- bornhardtite (Co3Se4): r2SCAN Co phonon band center 221 1/cm, Se phonon band center 178 1/cm
- La4SbAsSe2 (P2/m): r²SCAN+rVV10 density of states at the Fermi energy including spin-orbit interaction 0.40 per eV per atom
- SnGaCuS4 (I-4): r²SCAN shifted to the HSE06 gap RI at 589 nm (polarization ⊥ c) 3.06, refractive index n in the crystallographic c direction at λ = 589 nm 2.84
- Yb2Na2B2TeO10 (P2_1/c): r²SCAN shifted to the HSE06 gap refractive index approximately perpendicular to (001) at a wavelength of 589 nm 1.69, n_b(589 nm) 1.70, 589 nm refractive index along an indicatrix axis inclined at 4° to a 1.72